Computed values

* lithium molybdate (Li$_{2}$MoO$_{4}$) (Fd$\bar{3}$m): SevenNet-l3i5 (machine-learned potential) unit cell volume (56 atoms) 628.6 Å³
* Sr4Bi2O (I4/mmm): SevenNet-l3i5 (machine-learned potential) unit cell volume (Z = 2) 453.9 Å³
* GaSc$_{3}$O$_{6}$ (R3): GGA-PBE unit cell volume (hexagonal axes, Z = 3) 344.8 Å³, volume per atom 11.49 Å³
* CaZnAsI (Pmm2): WC unit cell volume (4 atoms) 132.1 Å³, volume per atom 33.02 Å³
* potassium hexafluoroaluminate (K$_{3}$AlF$_{6}$) (I4/m): GGA-PBEsol unit cell volume 308.3 Å³, number of atoms in the cell 20
* Cs$_{4}$GeSe$_{4}$ (P4$_{2}$/nmc): r2SCAN+rVV10 unit cell volume 719.6 Å³, number of formula units Z 2
* Zr$_{6}$FeGaSn (P$\bar{6}$): PET-OMat-S (machine-learned potential) unit cell volume 186.3 Å³, number of formula units Z 1
* Ba$_{4}$Ga$_{6}$Al$_{8}$SiGe (I$\bar{4}$2m): SG4 unit cell volume 874.7 Å³, number of atoms in the cell 40
* SnGe$_{2}$Si$_{3}$N$_{8}$ (Pm): DFT-LDA unit cell volume 164.6 Å³, number of atoms in the cell 14, volume per atom 11.75 Å³
* L12 CrNi3 (Pm-3m): SevenNet-l3i5 (machine-learned potential) unit cell volume 44.36 Å³, number of formula units Z 1, volume per atom 11.09 Å³
* Sr$_{4}$HgAs$_{2}$S$_{2}$ (I4/mmm): r²SCAN unit cell volume (Z = 2) 552.6 Å³
* Zr$_{2}$FeIn (P4/mmm): GGA-PBEsol unit cell volume (4 atoms) 74.29 Å³
* HfZr$_{3}$N$_{4}$ (P4/mmm): MACE-MPA-0 (machine-learned potential) unit cell volume (8 atoms) 96.78 Å³
* Hf$_{2}$Zr$_{3}$VN$_{6}$ (P3m1): SCAN unit cell volume 134.9 Å³, number of formula units Z 1, volume per atom 11.24 Å³
* Bi$_{2}$SnS$_{4}$ (C2/m): r2SCAN+rVV10 unit cell volume 714.0 Å³, number of formula units Z 4, volume per atom 25.50 Å³
* LaAgAu (P-6m2): vdW-DF unit cell volume 78.14 Å³, number of formula units Z 1, volume per atom 26.05 Å³